DFT results

We ran DFT (r2SCAN) on Ca5YbO6 (C2/m) and found that its average volume of calcium atoms by Bader partitioning is 11.7 Å³, its average volume of ytterbium atoms by Bader partitioning is 14.2 Å³ and its average volume of oxygen atoms by Bader partitioning is 15.5 Å³.
We ran r2SCAN+rVV10 on amorphous Zr33Si31Ti19Hf17 oxide (remark: a learned potential made the glass) and found that its mean Born effective charge of hafnium is 4.94 e, its mean Born effective charge of oxygen is -2.24 e, its mean Born effective charge of silicon is 3.65 e, its mean Born effective charge of titanium is 4.57 e and its mean Born effective charge of zirconium is 5.03 e.